Q: What does r²SCAN+rVV10 give for the (201) facet of CdRh2Th2 (P4/mbm)?
A: The E_surf is 1.4 J/m^2.

Task: estimate the HSE06 with spin–orbit coupling result for hole transport in geikielite (TiMgO3) (R-3).
Answer: 300 K Seebeck coefficient when doped to 1e+18 carriers per cubic centimeter 805 μV K⁻¹, 300 K Seebeck coefficient when doped to 1e+19 carriers per cubic centimeter 607 μV K⁻¹, 300 K Seebeck coefficient when doped to 1e+20 carriers per cubic centimeter 409 μV K⁻¹ and 300 K Seebeck coefficient when doped to 1e+21 carriers per cubic centimeter 218 μV K⁻¹

Task: estimate the r²SCAN result for tetragonal Mn3Ge (I4/mmm).
Answer: computed band gap E_g 0.0 eV
As measured, Mn3Ge (phase not stated) has a band gap of 0 eV (a metal, no gap).

Q: What does r²SCAN+rVV10 give for monolayer PtSe2 contacted by ZrC(100)?
A: The work of adhesion W_adh for rigid separation is 0.818 J/m^2, the interlayer spacing at the contact is 2.885 Å, the work function Φ of the contact is 3.881 eV and the vacuum level shift on adding the 2D layer is 0.666 eV.

Q: What does r²SCAN with spin–orbit coupling give for AgPd6Rh (C2/m)?
A: The orbital magnetic moment of silver with spins along the b axis is 0.003 μ_B.

Q: What does r²SCAN give for Aurivillius-phase Ta2Bi2SrO9 (Cmc21) (temperature: 300 K)?
A: The lattice thermal conductivity is 1.7 W/(m·K), the κ_lat without phonon-isotope scattering is 1.7 W/(m·K), the κ_lat (grain size 100 nm) is 1.7 W/(m·K), the lattice thermal diffusivity α_L is 0.70 mm²/s, the volumetric specific heat at constant volume is 2.41 MJ/(m³ K) and the heat-capacity-weighted anharmonic phonon linewidth as a percentage of frequency is 5.0.

Task: estimate the r²SCAN result for Ga2Ge2S5 (Pna21).
Answer: net spin moment 0.0 μB per atom

Task: estimate the DFT-LDA result for Ag3P11 (Cm).
Answer: orientationally averaged effective hole mass (harmonic average) 0.354 m_e

Task: estimate the r²SCAN result for GaMg2PN4 (Pmn21) (remark: without LO-TO splitting).
Answer: highest phonon wavenumber at q = 0 (without LO–TO splitting) 934 cm^-1

Q: What does r²SCAN give for Ta6Yb4C9 (P2/m)?
A: The volumetric mass density is 12.68 g cm⁻³, the ΔE vs. competing phases is 75 meV atom⁻¹, the atomization energy per atom is 7.06 eV atom⁻¹ and the density of states at the Fermi level is 0.64 per eV per atom.

Task: estimate the r²SCAN result for CuIrNi (Cmcm).
Answer: mean atoms-in-molecules (AIM) basin volume for Ni 10.2 Å3, mean atoms-in-molecules (AIM) basin volume for Ir 15.5 Å3 and mean atoms-in-molecules (AIM) basin volume for Cu 11.0 Å3

Task: estimate the r²SCAN result for Cu2ThP2 (P-3m1).
Answer: shear modulus of elasticity 43.0 GPa, Young modulus 115 GPa, Poisson ratio (ν) 0.34, volumetric mass density 7.74 g cm⁻³, bulk modulus (K) 117 GPa and universal anisotropy index (5G_V/G_R + K_V/K_R − 6) 3.1

Q: What does r²SCAN give for RuZr3O (Cmcm)?
A: The enthalpy of formation is -1.4 eV atom⁻¹.

Task: estimate the HISS result for AuCuPb2O4 (P4/mmm) (at the lattice parameters of Ba2CuAuO4).
Answer: DOS within ~0.2 eV of E_F 0.363 states/eV per atom

Q: What does PBEsol with the coupling to phonons give for Sr2Ag5Al5 (Pmmm)?
A: The Sommerfeld constant γ is 15.64 mJ/(mol K²).

Q: What does r²SCAN+U give for KFe3H2As4O16 (C2/c)?
A: The K 3p orbital occupancy per atom is 6.0, the band center ε_3p − E_VBM of occupied K states is -10.67 eV, the Fe 3d orbital occupancy per atom is 5.6, the band center ε_3d − E_VBM of occupied Fe states is -5.51 eV, the H 1s orbital occupancy per atom is 0.3 and the band center ε_1s − E_VBM of occupied H states is -6.84 eV.